| formula | symmetry | method | result |
|---|---|---|---|
| InAlPSb | R3m | r2SCAN | unit cell volume (hexagonal axes) 327.8 Å³; number of formula units Z 3 |
| ordered Ta0.5Nb0.5Co3 | P4/mmm | PBEsol | conventional cell volume 92.16 Å³; number of atoms in the cell 8; volume per atom 11.52 Å³ |